Crystal & Space group & System & Functional & Result \\
\hline
hexagonal KVBr$_3$ & P6$_3$/mmc & - & r2SCAN+U+rVV10 & occupation n_3p per K atom 6.0; occupied K 3p band center relative to the valence band maximum -13.90 eV; occupation n_3d per V atom 3.7; occupied V 3d band center relative to the valence band maximum -0.93 eV; occupation n_4p per Br atom 5.6; occupied Br 4p band center relative to the valence band maximum -3.00 eV \\
pyroxene-type BiGaO$_3$ & - & calculated at 600 K & r²SCAN & frequency at 50% cumulative lattice thermal conductivity 52 cm-1; frequency at 90% cumulative lattice thermal conductivity 354 cm-1 \\
tetragonal K$_2$NiO$_2$(001) surface & I4/mmm & outermost layer K, subsurface O & r2SCAN+U & surface energy γ 0.2 J/m2 \\
HoAlO$_3$ perovskite & - & - & r²SCAN & one-dimensional r.m.s. amplitude of vibration of holmium atoms at 0 K 0.029 Å; one-dimensional r.m.s. amplitude of vibration of aluminum atoms at 0 K 0.041 Å; one-dimensional r.m.s. amplitude of vibration of oxygen atoms at 0 K 0.050 Å \\